DFT results

crystal, symmetry, method, cell volume (28 atoms) [Å³], volume per atom [Å³]
Sn7STe6, C2/m, DFT (PBEsol), 837.3, 29.91